HfFe5 [F-43m] by PET-OMat-S (machine-learned potential) -> bulk elastic modulus 160 GPa